Q: What does diffusion Monte Carlo on cohesion (with LDA's fixed nodes, against r2SCAN) give for β-calcium nitride?
A: The DMC correction to the cohesive energy is -0.22 eV per atom.

Task: estimate the diffusion Monte Carlo on cohesion (with LDA's fixed nodes, against r2SCAN) result for hexagonal lithium phosphide.
Answer: DMC correction to the cohesive energy 0.03 eV per atom

Q: What does diffusion Monte Carlo on cohesion (with LDA's fixed nodes, against r2SCAN+rVV10) give for Be₄As₂S (P4₂/nmc, #137)?
A: The DMC correction to the cohesive energy is -0.38 eV per atom.

Task: estimate the diffusion Monte Carlo on cohesion (with LDA's fixed nodes, against r2SCAN) result for orthorhombic barium metasilicate.
Answer: DMC correction to the cohesive energy -0.04 eV per atom